Within r2SCAN+rVV10, ZrSnTe4 in Cmc21, orthorhombic is found to have a lattice contribution to the thermal conductivity along b at 300 K (Boltzmann transport, r2SCAN meta-GGA) of 0.83 W m⁻¹ K⁻¹, a lattice thermal conductivity along the c axis at 300 K (BTE, r2SCAN) of 2.00 W m⁻¹ K⁻¹, a phonon mean free path at 50% cumulative lattice thermal conductivity at 300 K (BTE, r2SCAN) of 45.9 nm and a r2SCAN BTE 4ph share of heat-carrying phonon scattering at T = 300 K of 5.3 %.